Computed values

orthorhombic CaI3Rb [Pnma] / DFT (PBE) / cell volume V (20 atoms): 883.3 Å³
tetragonal BaMnO5Sr2 [I4/mcm] / PBE+U / unit cell volume: 572.8 Å³ / number of atoms in the cell: 36
rhombohedral BeCdSSe [R3m] / DFT (PBEsol) / cell volume (hexagonal axes): 248.1 Å³ / number of atoms in the cell: 12
SrZrSi [Pmmn] / r2SCAN meta-GGA / unit cell volume: 2223 Å³ / number of formula units Z: 26 / volume per atom: 28.50 Å³
orthorhombic Ba3Bi4Li4 [Immm] / r2SCAN+rVV10 / volume of the unit cell: 662.2 Å³ / number of atoms in the cell: 22
monoclinic CuGe2Hf2 [C2/m] / SevenNet-0 (machine-learned potential) / volume of the conventional unit cell: 340.5 Å³ / number of formula units Z: 4
GeC [P3m1] / GFN1-xTB (tight binding) / unit cell volume: 124.2 Å³ / number of formula units Z: 5 / volume per atom: 12.42 Å³
tetragonal C2Si2Y3 [I4/mmm] / SevenNet-l3i5 (machine-learned potential) / volume of the unit cell (Z = 2): 254.0 Å³
γ-AlH3 / revPBE+D3(BJ) / conventional cell volume (Z = 6): 213.9 Å³ / volume per atom: 8.913 Å³
orthorhombic AlAu2Zn2 [Cmc2_1] / r2SCAN meta-GGA / unit-cell volume (Z = 4): 325.9 Å³
Ge4SSeTe2 [Pm] / rev-vdW-DF2 / volume of the conventional unit cell: 200.5 Å³ / number of formula units Z: 1
rhombohedral ordered SnSe0.25Te0.75 [R-3m] / PET-OMAD-S (machine-learned potential) / unit cell volume (hexagonal axes): 713.8 Å³ / number of atoms in the cell: 24 / volume per atom: 29.74 Å³
hexagonal Al6Ba4Sr [P-6m2] / r2SCAN meta-GGA / cell volume: 350.7 Å³ / number of atoms in the cell: 11
trigonal Ag3InTe4Tl2 [P-3m1] / r2SCAN+rVV10 / volume of the conventional unit cell (20 atoms): 603.8 Å³
trigonal Ba2MgO3 [P-3m1] / DFT (PBEsol) / cell volume (Z = 1): 100.7 Å³
triclinic HgPb3Te4 [P1] / PET-OMAD-S (machine-learned potential) / unit-cell volume: 522.4 Å³ / number of atoms in the cell: 16 / volume per atom: 32.65 Å³
tetragonal HfN4W4Zr3 [I4mm] / r2SCAN meta-GGA / unit cell volume: 322.9 Å³ / number of formula units Z: 2 / volume per atom: 13.45 Å³
monoclinic CaPSr [P2/m] / HSE06+D3(BJ) / unit cell volume: 216.8 Å³ / number of atoms in the cell: 6
monoclinic AgHgPS3 [Cc] / DFT-LDA / volume of the conventional unit cell: 485.9 Å³ / number of atoms in the cell: 24
orthorhombic AlHfIn3V2 [Fmm2] / PET-OMat-S (machine-learned potential) / unit cell volume (Z = 4): 526.2 Å³
cubic Ba2LuO6P [Fm-3m] / HISS+SOC / unit-cell volume: 495.8 Å³ / number of formula units Z: 4
tetragonal PdTiZn2 [P4/mmm] / DFT (PBEsol) / conventional cell volume: 57.56 Å³ / number of formula units Z: 1
Ti2Co3Si [P63/mmc] / r2SCAN meta-GGA / unit cell volume (12 atoms): 144.6 Å³
tetragonal GePb3Te4 [P4/mmm] / r2SCAN+rVV10 / cell volume: 259.2 Å³ / number of formula units Z: 1
monoclinic FeN4Sr3Y [P2_1/c] / r2SCAN meta-GGA / unit-cell volume: 1233 Å³ / number of atoms in the cell: 72 / volume per atom: 17.13 Å³
tetragonal Cu4LaSi3 [P4/mmm] / r2SCAN meta-GGA / cell volume: 126.3 Å³ / number of formula units Z: 1
orthorhombic Au7Cu [Fmmm] / EAM (force field) / cell volume: 523.7 Å³ / number of formula units Z: 4
In6P3As2Sb [P3m1] / GFN1-xTB (tight binding) / unit cell volume: 338.1 Å³ / number of formula units Z: 1
orthorhombic Cl5CsPb2 [Cmmm] / r2SCAN+rVV10 / conventional cell volume: 536.0 Å³ / number of formula units Z: 2
tetragonal As2CuO2Y2Zn [P-4m2] / HSE06 hybrid DFT / cell volume V (8 atoms): 135.2 Å³
monoclinic CeLi2NdSe4 [P2/m] / r2SCAN+rVV10 / cell volume (8 atoms): 198.0 Å³
monoclinic InO4Ru [P2_1/c] / MACE-MPA-0 (machine-learned potential) / volume of the unit cell (12 atoms): 145.6 Å³